HgSnBi intermetallic [I4mm] by PBEsol (remark: doubtful: it relaxed to a cell whose proportions differ from the given one's by over 8%) => lowest zone-center optical phonon frequency (negative if imaginary) 22.96 cm-1
3R-WS$_{2}$ by r2SCAN and r2SCAN+rVV10 => maximum polar LO phonon wavenumber 438 cm-1
Pd$_{2}$PtAg intermetallic [R3m] by r²SCAN => density of states at the Fermi level with spin-orbit coupling 1.08 per eV per atom
SrAg$_{3}$Al$_{2}$ intermetallic [Cmcm] by r²SCAN => lightness (L*) 82, CIELAB a* 1, b* (CIELAB color) 5, C* value in CIELAB color space 5
BaTeS3 [Pna21] by r2SCAN and r2SCAN+rVV10 => total (electronic + ionic) dielectric constant 12.5
Sr$_{3}$Bi$_{2}$ intermetallic [P$\bar{3}$m1] by vdW-DF3-opt2 => E$_{form}$ -0.94 eV/atom
ZnPd2PtO6 [Cmmm] by r²SCAN => worst-axis resistivity scaling figure of merit ρ$_{0}$ × λ 613 ×10⁻¹⁶ Ω m²
PbTe(100) [Fm$\bar{3}$m] on LaBr$_{3}$(11$\bar{2}$0) [P6$_{3}$/m] by r2SCAN+rVV10 with HSE06 band edges => VBO (PbTe − LaBr$_{3}$) 3.11 eV, CBO (PbTe − LaBr$_{3}$) -0.913 eV